- Ba2Si3O8 (space group P2_1): derived from HSE06, and from the study of self-trapping (r²SCAN, with the carrier's self-interaction removed), with any spin-orbit correction calculated band gap, with any spin-orbit shift, less the depth of the self-trapped hole's level 3.65 eV